Simulation summary

1. TbCuB5O10 (Ibam), at 300 K: r2SCAN meta-GGA phonon frequency below which 50% of the heat is carried for a grain size of 100 nm 101 1/cm, phonon frequency below which 90% of the heat is carried for a grain size of 100 nm 487 1/cm
2. Zn₂TiO₄ (Fd-3m, No. 227), temp. 600 K: r2SCAN meta-GGA phonon frequency below which 50% of the heat is carried for a grain size of 100 nm 87 1/cm, phonon frequency below which 90% of the heat is carried for a grain size of 100 nm 302 1/cm
3. ordered Mg₀.₅Hg₀.₅Se (P3m1, No. 156), temp. 300 K: r2SCAN+rVV10 phonon frequency below which 50% of the heat is carried for a grain size of 100 nm 67 1/cm, phonon frequency below which 90% of the heat is carried for a grain size of 100 nm 97 1/cm
4. Ca2TeO5 (C2/c), at 600 K: r2SCAN meta-GGA phonon frequency below which 50% of the heat is carried for a grain size of 100 nm 80 1/cm, phonon frequency below which 90% of the heat is carried for a grain size of 100 nm 378 1/cm